Calculated properties

| Formula | Space group | Theory | Result |
|---|---|---|---|
| NaCuTe2Se4 | I-42m | r2SCAN+rVV10 | states at Fermi level with spin-orbit coupling 0.32 per eV per atom |
| Pt2Si3 | P6_3/mmc | r²SCAN | states at Fermi level with spin-orbit coupling 0.25 per eV per atom; cohesive energy with spin-orbit coupling 5.38 eV/atom |